Computed values

Compound	Symmetry	Case	Theory	Remark	Result
CsRbNa2S2	P4mm, #99	-	PBEsol	-	static dielectric constant 9.2
Ni5Li	P4/mmm	-	HSE06	without LO-TO splitting	highest zone-center phonon frequency 389 cm-1
Mg3In4	R-3, #148	(3-1-21) surface plane	r2SCAN+rVV10	-	surface energy 0.64 J/m2
MnPd2Pb	Fm-3m, #225	under biaxial strain of +2.4% in the (001) plane, other dimensions fixed	PBEsol	-	lowest optical phonon at the zone centre (negative if imaginary) 79.81 cm⁻¹
YNb3Al8	R3m, #160	-	PBEsol	-	volume 16.6 Å³/atom
Fd-3m YRh2(100) on Fm-3m Cs2PtCl6(100), fit 2	-	-	r2SCAN+rVV10	this method failed a lab check: work of separation	work of separation 0.552 J/m²
Ru3Ir7	C2/m, #12	-	r2SCAN	-	states at the Fermi level per eV per atom of its element (Ru 4d) 1.02; states at the Fermi level per eV per atom of its element (Ir 5d) 0.68
Bi2GeSe4	R-3m, #166	-	r2SCAN+SOC	The undoped crystal's own electrons and holes change the coefficient by 10 μV/K or more up to 10¹⁹ per cm³ at 600 K and up to 10²⁰ at 900 K, and the second set's often at heavier doping and lower temperature too. Those values hang on the gap, and on giving electrons and holes the same relaxation time. r2SCAN usually makes a gap too narrow. HSE06 gives these bands a gap of 0.33 eV	undoped Seebeck coefficient (a, 300 K) -89 μV/K; undoped Seebeck coefficient (a, 600 K) -36 μV/K; undoped Seebeck coefficient (c, 300 K) 122 μV/K; undoped Seebeck coefficient (c, 600 K) 318 μV/K; undoped Seebeck coefficient (c, 900 K) 335 μV/K